Simulation summary

| Crystal | Space group | Case | Method | BE relative to the VBM [eV] | BE shift [eV] | Initial-state shift [eV] | Final-state screening contribution to the chemical shift [eV] |
|---|---|---|---|---|---|---|---|
| Al<sub>8</sub>SbAs<sub>7</sub> | F-43m | As 3d, reference: arsenic, in space group 166 | r²SCAN | 40.13 | -1.57 | -2.12 | 0.56 |